Compound  Space group  System  Theory  Result  measured
AlCa2Ir  #160  -  r2SCAN+rVV10  bulk modulus B 34 GPa  -
α-MnNaO2  #12  -  r2SCAN+U  stiffness coefficient c46 19.1 GPa  -
Cu2HfTe3  Cc  -  HSE06  E_form -0.43 eV per atom  -
Li3Cd2RuO6  C2/m  -  r2SCAN  energy above the hull (EAH) 69 meV per atom; crystal binding energy relative to isolated atoms 4.07 eV per atom; mass density 5.62 g cm⁻³  -
AgBi2Y (0 0 1) surface  #129  outermost layer 2 Bi, subsurface Y  r2SCAN+rVV10  work function Φ 4.83 eV  -
CrSi2Zr6  #189  -  r2SCAN  ρ × λ (worst axis) 31.0 ×10⁻¹⁶ Ω m²  -
hilgenstockite (Ca4O9P2)  -  -  r2SCAN  refractive index for light polarized at θ = 77° from z and φ = 180° from x 1.675; refractive index for light polarized along the b axis 1.677; refractive index for light polarized at θ = 13° from z and φ = 0° from x 1.684  refractive index 1.656 (at 589 nm, greatest principal value)
In3Mg2Sc  #65  -  r2SCAN  E_form -0.33 eV per atom  -
CrSe5Zn4  #8  -  r2SCAN  magnetization 0.20 T; spin polarization P at the Fermi energy 100 %  -
Ag16Ga15AlSe24S8  P1  (110) surface  r2SCAN  specific surface energy 0.41 J/m2  -
Al5V  -  thin film exposing the (10-10) face, t_film ≈ 13 Å, surface ∥ parent {11-20}_hex, In replacing the outermost Al  PBEsol  average nearest-neighbour interatomic distance 2.726 Å; thickness t measured between outermost atomic centres 12.58 Å; minimum distance d_min from a substitution site to any atom in the rest of the slab 2.856 Å  -
Al2Cu  #139  -  r2SCAN  volume-specific absorption cross-section σ_abs/V of a small sphere in H₂O (400–700 nm) 8.4 μm²/μm³; volume-specific absorption cross-section σ_abs/V of a small sphere in H₂O (700–1350 nm) 0.88 μm²/μm³  -